| Formula | Symmetry | Method | Result |
|---|---|---|---|
| Mn2Nb3VO12 | Pc | r2SCAN+U | average QTAIM charge of Mn 1.65 e; average QTAIM charge of Nb 2.84 e; average QTAIM charge of V 2.36 e; average QTAIM charge of O -1.18 e |
| MnP-type palladium monogermanide | - | DFT-r2SCAN | average QTAIM charge of Pd -0.36 e; average QTAIM charge of Ge 0.36 e |
| Cu2TiS3 | Cmc21 | DFT-r2SCAN | average QTAIM charge of Cu 0.59 e; average QTAIM charge of Ti 1.75 e; average QTAIM charge of S -0.98 e |
| CaIr2Al2 | P4/mbm | DFT-r2SCAN | average QTAIM charge of Ca 1.30 e; average QTAIM charge of Ir -2.63 e; average QTAIM charge of Al 1.98 e |
| Ni2ZnAs | P21/c | DFT-r2SCAN | average QTAIM charge of Ni -0.06 e; average QTAIM charge of Zn 0.33 e; average QTAIM charge of As -0.21 e |
| Tl2HfSb2O6 | C2/m | r2SCAN+rVV10 | average QTAIM charge of Tl 0.70 e; average QTAIM charge of Hf 2.76 e; average QTAIM charge of Sb 1.83 e; average QTAIM charge of O -1.30 e |
| Y2PSe | R-3m | DFT-r2SCAN | average QTAIM charge of Y 1.79 e; average QTAIM charge of P -2.06 e; average QTAIM charge of Se -1.51 e |
| Sc3Sb2S | P-3m1 | DFT-r2SCAN | average QTAIM charge of Sc 1.59 e; average QTAIM charge of Sb -1.58 e; average QTAIM charge of S -1.61 e |
| Ba6Te5Se | C2/m | r2SCAN+rVV10 | average QTAIM charge of Ba 1.42 e; average QTAIM charge of Te -1.41 e; average QTAIM charge of Se -1.46 e |
| MnTi2Te6 | P-3m1 | r2SCAN+rVV10 | average QTAIM charge of Mn 0.85 e; average QTAIM charge of Ti 1.48 e; average QTAIM charge of Te -0.64 e |
| Ni5Si2 | Cccm | DFT-r2SCAN | average QTAIM charge of Ni -0.19 e; average QTAIM charge of Si 0.48 e |
| C6H17Cl3GeO2P2 | P-1 | r2SCAN+rVV10 | average QTAIM charge of Ge 1.10 e; average QTAIM charge of H 0.12 e; average QTAIM charge of C -0.77 e; average QTAIM charge of P 3.19 e; average QTAIM charge of O -1.50 e; average QTAIM charge of Cl -0.65 e |
| Cs4CaU3O12 | Im-3m | DFT-r2SCAN | average QTAIM charge of Cs 0.84 e; average QTAIM charge of Ca 1.66 e; average QTAIM charge of U 2.97 e; average QTAIM charge of O -1.16 e |
| Pt6InAs | P4/mmm | DFT-r2SCAN | average QTAIM charge of Pt -0.28 e; average QTAIM charge of In 1.14 e; average QTAIM charge of As 0.53 e |
| Y5ZrZn6 | Cmmm | DFT-r2SCAN | average QTAIM charge of Y 1.47 e; average QTAIM charge of Zr 1.02 e; average QTAIM charge of Zn -1.39 e |
| In5Ga2Sn4 | C2/m | DFT-r2SCAN | average QTAIM charge of In 0.07 e; average QTAIM charge of Ga -0.09 e; average QTAIM charge of Sn -0.05 e |
| C8H8Br2 | P21/c | r2SCAN+rVV10 | average QTAIM charge of C -0.03 e; average QTAIM charge of H 0.05 e; average QTAIM charge of Br -0.09 e |
| NbGaAl2 | I-4m2 | DFT-r2SCAN | average QTAIM charge of Nb -0.19 e; average QTAIM charge of Ga -1.02 e; average QTAIM charge of Al 0.60 e |
| Zr2V2Ru | I4/mmm | DFT-r2SCAN | average QTAIM charge of Zr 1.18 e; average QTAIM charge of V -0.28 e; average QTAIM charge of Ru -1.78 e |
| ScSe5 | Cmcm | r2SCAN+rVV10 | average QTAIM charge of Sc 1.70 e; average QTAIM charge of Se -0.34 e |
| Zr8C3N2 | C2/m | DFT-r2SCAN | average QTAIM charge of Zr 1.34 e; average QTAIM charge of C -2.27 e; average QTAIM charge of N -1.97 e |
| Ni6SiTe2 | I4mm | DFT-r2SCAN | average QTAIM charge of Ni -0.04 e; average QTAIM charge of Si 0.44 e; average QTAIM charge of Te -0.08 e |
| Sr2Ag | C2/m | DFT-r2SCAN | average QTAIM charge of Sr 0.86 e; average QTAIM charge of Ag -1.73 e |
| LaTaRu | P4/nmm | DFT-r2SCAN | average QTAIM charge of La 1.12 e; average QTAIM charge of Ta 0.86 e; average QTAIM charge of Ru -1.98 e |
| MgMnCm2O6 | P21/c | r2SCAN+U | average QTAIM charge of Mg 1.75 e; average QTAIM charge of Mn 2.00 e; mean net Bader charge per curium atom 2.12 e; average QTAIM charge of O -1.33 e |
| CsCaInCl6 | P312 | r2SCAN+rVV10 | average QTAIM charge of Cs 0.90 e; average QTAIM charge of Ca 1.60 e; average QTAIM charge of In 1.76 e; average QTAIM charge of Cl -0.71 e |
| Tl4AgNp3O12 | Im-3m | r2SCAN+U | average QTAIM charge of Tl 0.79 e; average QTAIM charge of Ag 0.96 e; average QTAIM charge of Np 2.83 e; average QTAIM charge of O -1.05 e |
| ZrMnSi | P-62m | DFT-r2SCAN | average QTAIM charge of Zr 1.43 e; average QTAIM charge of Mn 0.11 e; average QTAIM charge of Si -1.54 e |
| PbCrO3 | Pm-3m | r2SCAN+U | average QTAIM charge of Pb 1.50 e; average QTAIM charge of Cr 2.04 e; average QTAIM charge of O -1.18 e |
| La7Bi2SbN2 | I4/mmm | r2SCAN+rVV10 | average QTAIM charge of La 1.28 e; average QTAIM charge of Bi -1.75 e; average QTAIM charge of Sb -1.87 e; average QTAIM charge of N -1.81 e |
| Ni6S5 | Cmc21 | DFT-r2SCAN | average QTAIM charge of Ni 0.52 e; average QTAIM charge of S -0.62 e |
| Sc2(CN2)3 (scandium carbodiimide) | R-3c | DFT-r2SCAN | average QTAIM charge of Sc 2.10 e; average QTAIM charge of C 1.84 e; average QTAIM charge of N -1.62 e |